Simulation summary

| Crystal | Space group | Method | Magnitude of the largest Mn magnetic moment within atomic spheres [μ_B] |
|---|---|---|---|
| MnLi₃Na₃Br₈ | #166 | hybrid DFT (HSE06) | 4.58 |